First-principles data

crystal; system; method; band gap of the bands used, in HSE06 [eV]
rock-salt zinc oxide; temperature: 300, bands: hse06, carriers: electrons, doping: 19; r2SCAN's bands fitted to HSE06's (without spin-orbit coupling); 2.74